thallium cobalt trichloride (P63/mmc) (-2.4% biaxial strain parallel to (10-10), zero out-of-plane strain) was studied in PBEsol, where its mean nearest-neighbour (NN) spacing equals 2.549 angstrom, its shortest Co–X distance (X in the first shell) equals 2.354 angstrom and its largest Co–ligand distance in the first coordination shell equals 2.373 angstrom.
Within HSE06, a lanthanum vacancy adjacent to hydrogen in an interstitial position in hexagonal lanthanum oxide is found to have an E_bind (energy cost of separating the pair) for EF at midgap of 1.38 eV and an E_bind (energy cost of separating the pair) for EF at the CBM of -0.17 eV.
Within r²SCAN+rVV10, BiCl3 (Pnma) is found to have a formation enthalpy of -1.2 eV per atom. Experimentally, BiCl3 (phase not stated) has a formation enthalpy of -379.1 kJ/mol (298 K).
Ge1 Nb1 Te6 (C2/m) was studied in r²SCAN+rVV10, where its computed Eg^SOC equals 0.00 eV.
Within r²SCAN+rVV10, AuBi (Fm-3m) is found to have an ε″ (interband, 0.5 eV) of 34, an ε″ (interband, 0.75 eV) of 24, an ε″ (interband, 1 eV) of 12, an ε″ (interband, 1.25 eV) of 19, an ε″ (interband, 1.5 eV) of 24 and an ε″ (interband, 2 eV) of 27.
As1 Cr1 Cu1 O6 (P42nm) was studied in r²SCAN+U, where its shortest As–O bond length equals 1.83 angstrom, its shortest Cr–O bond length equals 1.89 angstrom and its shortest Cu–O bond length equals 1.94 angstrom.
Ti2Zn3Ga (Pmm2) (on the lattice of Zr2Zn3Ga) was studied in vdW-DF3-opt2, where its DOS within ~0.2 eV of EF equals 0.741 states/eV per atom.
Beryllium incorporated on the gallium sublattice adjacent to sulfur incorporated on the oxygen sublattice in beta-gallium oxide (C2/m) was studied in PBE0, where its (3+/+) CTL above the VBM equals 2.17 eV and its (+/-) CTL above the VBM equals 2.48 eV.